CoRuGa2 (P4/mmm, no. 123)
functional: r2SCAN meta-GGA
colour parameter L*: 74
a* (CIELAB colour): 2
b*: 5
C*ab: 5

Sc3Pd2Au2 (C2/m, no. 12)
functional: r2SCAN meta-GGA
colour parameter L*: 71
a* (CIELAB colour): 5
b*: 1
C*ab: 5

Nb2MoSn (P4_2/mmc, no. 131)
functional: r2SCAN meta-GGA
colour parameter L*: 80
a* (CIELAB colour): 0.00
b*: -2
C*ab: 2

HfGa2 (I4_1/amd, no. 141)
functional: r2SCAN meta-GGA
colour parameter L*: 79
a* (CIELAB colour): -2
b*: -2
C*ab: 3

rock-salt YP (Fm-3m)
functional: r2SCAN meta-GGA
colour parameter L*: 66
a* (CIELAB colour): 2
b*: 1
C*ab: 2

Ba2Zn3In5 (P-4m2, no. 115)
functional: r2SCAN meta-GGA
colour parameter L*: 81
a* (CIELAB colour): 2
b*: -1
C*ab: 2

LiNdSn (P6_3mc, no. 186)
functional: r2SCAN meta-GGA
colour parameter L*: 73
a* (CIELAB colour): 2
b*: 8
C*ab: 9

ZrRhGa4 (Cmcm, no. 63)
functional: r2SCAN meta-GGA
colour parameter L*: 80
a* (CIELAB colour): 0.00
b*: 1
C*ab: 1

Li2Sb (P-62c, no. 190)
functional: r2SCAN meta-GGA
colour parameter L*: 70
a* (CIELAB colour): 1
b*: 1
C*ab: 2

Ca2PtAlO6 (P2_1/c, no. 14)
functional: r2SCAN meta-GGA
colour parameter L*: 41
a* (CIELAB colour): 0.00
b*: -12
C*ab: 12

SrMgAgAu2 (I-4m2, no. 119)
functional: r2SCAN meta-GGA
colour parameter L*: 86
a* (CIELAB colour): -6
b*: 3
C*ab: 7

SrAu4Si (Cmcm, no. 63)
functional: r2SCAN meta-GGA
colour parameter L*: 84
a* (CIELAB colour): 1
b*: 6
C*ab: 6